Computed values

Calculations on ScZrAg6 (C2/m) with DFT (r2SCAN) yield an energy above hull (E_hull) of 64 meV/atom, a cohesive energy Ec of 3.45 eV atom⁻¹, a N(EF) of 0.47 per eV per atom, an unenhanced Sommerfeld coefficient γ of 8.80 mJ/(mol K²) and a density of 8.91 g/cc.
With DFT (r2SCAN), we obtain for FeNi4Al5 (P4/mmm, #123) an energy above hull (E_hull) of 23 meV/atom, a cohesive energy Ec of 4.70 eV atom⁻¹, a N(EF) of 0.40 per eV per atom, an unenhanced Sommerfeld coefficient γ of 9.5 mJ/(mol K²) and a density of 5.93 g/cc.
With DFT (r2SCAN), we obtain for Ca2Rh5AlSi2 (P4/mbm, #127) an energy above hull (E_hull) of 41 meV/atom, a cohesive energy Ec of 5.31 eV atom⁻¹, a N(EF) of 0.26 per eV per atom, an unenhanced Sommerfeld coefficient γ of 6.0 mJ/(mol K²) and a density of 7.16 g/cc.
With DFT (r2SCAN), we obtain for La3Cu2Zn (Cmmm) an energy above hull (E_hull) of 38 meV/atom, a cohesive energy Ec of 3.69 eV atom⁻¹, a N(EF) of 0.77 per eV per atom, an unenhanced Sommerfeld coefficient γ of 10.86 mJ/(mol K²) and a density of 6.76 g/cc.
Calculations on Ca2CrAl3 (P63/mmc) with DFT (r2SCAN) yield an energy above hull (E_hull) of 15 meV/atom, a cohesive energy Ec of 3.34 eV atom⁻¹, a N(EF) of 0.42 per eV per atom, an unenhanced Sommerfeld coefficient γ of 6.00 mJ/(mol K²) and a density of 2.75 g/cc.
With PBEsol+DMFT, we obtain for CrB-type NiB (+4.5% shear, axes [010] and [100]) a linear specific heat coefficient γ of 1.446 mJ/(mol K²).
With DFT (r2SCAN), we obtain for La2CuMnSe5 (Cmc21) an energy above hull (E_hull) of 41 meV/atom, a cohesive energy Ec of 4.60 eV atom⁻¹, a N(EF) of 0.49 per eV per atom, an unenhanced Sommerfeld coefficient γ of 10.44 mJ/(mol K²) and a density of 6.16 g/cc.
Calculations on FeCo2Al4 (I4/mmm, #139) with DFT (r2SCAN) yield an energy above hull (E_hull) of 90 meV/atom, a cohesive energy Ec of 4.39 eV atom⁻¹, a N(EF) of 0.22 per eV per atom, an unenhanced Sommerfeld coefficient γ of 3.57 mJ/(mol K²) and a density of 5.12 g/cc.